DFT results

crystal & symmetry & functional & site-resolved spin magnetic moment of Co [μ_B] \\
\hline
B2 Co3 Lu1 & No. 191 & MS2 & 0.57 \\